DFT results

crystal; space group; theory; result
tetragonal Tl2MgSiS4; No. 121; r²SCAN; "E_above_hull 35 meV/atom; crystal binding energy relative to isolated atoms 3.71 eV atom⁻¹; ρ_calc 5.05 g/cm³; ΔHf (incl. SOC) -0.873 eV atom⁻¹"
rhombohedral zirconium vanadium tungsten oxide (Zr15V2W31O128); No. 146; HSE; calculated Eg (with SOC) 2.39 eV
tetragonal intermetallic ScVPt6; No. 123; r²SCAN; "dNN(Pt–Pt) 2.74 Å; V–Pt nearest-neighbor distance 2.74 Å; Sc–Pt nearest-neighbor distance 2.78 Å"
tetragonal tantalum manganese silicide (Ta4MnSi); No. 124; r²SCAN; Fermi-level density of states 0.79 per eV per atom